DFT results

[r²SCAN] Ag2 Al1 Sc4 Zn1 in R-3m, neutral Ag monovacancy, 32-atom host supercell: mean outward shift of the defect site's first shell of neighbours = -0.051 Å, largest shift of a host atom = 0.190 Å
[r²SCAN] S3 Te1 Zn4 in R3m, neutral Zn monovacancy (site 4 of 4), 32-atom host supercell: mean outward shift of the defect site's first shell of neighbours = -0.029 Å, largest shift of a host atom = 0.222 Å
[r²SCAN] Al2 As5 Ga6 P3 in Pm, neutral As on the Al site (site 1 of 2), 32-atom host supercell: mean outward shift of the defect site's first shell of neighbours = 0.137 Å, largest shift of a host atom = 0.265 Å
[r²SCAN] Al3 Co2 Pd1 Zr3 in P31m, neutral Pd on the Al site, 27-atom host supercell: mean outward shift of the defect site's first shell of neighbours = 0.024 Å, largest shift of a host atom = 0.194 Å
[r²SCAN] Cu9ZnGa2 in P4/mmm, neutral Zn-on-Ga antisite, 48-atom cell: mean outward shift of the defect site's first shell of neighbours = -0.003 Å, largest shift of a host atom = 0.017 Å
[r²SCAN] B2 Mg1 S4 in I4/m, neutral Mg monovacancy, 56-atom host supercell: mean outward shift of the defect site's first shell of neighbours = 0.013 Å, largest shift of a host atom = 0.035 Å
[r²SCAN] Ag1 Pt5 Zn6 in Cmmm, neutral Pt monovacancy (site 1 of 3), 36-atom host supercell: mean outward shift of the defect site's first shell of neighbours = -0.046 Å, largest shift of a host atom = 0.083 Å
[r²SCAN] SnSTe in I41md, neutral Te-on-Sn antisite, 24-atom cell: mean outward shift of the defect site's first shell of neighbours = 0.118 Å, largest shift of a host atom = 0.354 Å
[r²SCAN] Al3 Hf12 Zr1 in P4/mmm, neutral Al on the Hf site (site 2 of 5), 32-atom host supercell: mean outward shift of the defect site's first shell of neighbours = -0.052 Å, largest shift of a host atom = 0.103 Å
[r²SCAN] Al5 Ba3 Sn1 Sr2 in P-6m2, neutral Sr monovacancy, 33-atom host supercell: mean outward shift of the defect site's first shell of neighbours = -0.089 Å, largest shift of a host atom = 0.567 Å
[r²SCAN] N3 Y2 Zr2 in P-1, neutral N monovacancy (next to 3 Y and 3 Zr), 35-atom host supercell: mean outward shift of the defect site's first shell of neighbours = 0.081 Å, largest shift of a host atom = 0.109 Å
[r²SCAN] La8 P3 Sb1 Te4 in R-3m, neutral Te monovacancy (site 1 of 2), 32-atom host supercell: mean outward shift of the defect site's first shell of neighbours = -0.083 Å, largest shift of a host atom = 0.120 Å
[r²SCAN] Ga3 N1 P2 in Imm2, neutral Ga monovacancy (next to 1 N), 30-atom host supercell (remark: doubtful: the result may have an error that comes from the set-up or the analysis): mean outward shift of the defect site's first shell of neighbours = 0.220 Å
[r²SCAN] Mo1 Nb3 W2 in P4mm, neutral Mo on the Nb site (next to 4 Mo and 4 W), 24-atom host supercell: mean outward shift of the defect site's first shell of neighbours = -0.021 Å, largest shift of a host atom = 0.024 Å
[r²SCAN] Ca1 Sr4 Te5 in I4/mmm, neutral Sr monovacancy (site 2 of 2), 30-atom host supercell: mean outward shift of the defect site's first shell of neighbours = -0.019 Å, largest shift of a host atom = 0.098 Å
[r²SCAN] Mo1 Ta2 W4 in Cm, neutral Ta on the W site (site 1 of 4), 28-atom host supercell: mean outward shift of the defect site's first shell of neighbours = 0.019 Å, largest shift of a host atom = 0.024 Å